Simulation summary

Calculations on orthorhombic NbVO4 (Pmn2_1) with r2SCAN yield a DOS near EF (about ±0.4 eV) of 0.356 states/eV per atom, a spin polarisation of the electronic states near the Fermi level of 75.21 %, a VRH shear modulus G of 52.93 GPa, an aggregate Young's modulus Y (VRH) of 134.6 GPa, a maximum spin magnetic moment on a single atom of 1.600 μB and a Poisson's ratio νH in the Hill approximation of 0.272.
With r2SCAN, we obtain for Nd3WO6(BO3) (P63) a wavenumber of the highest-lying longitudinal polar phonon of 1349 cm-1.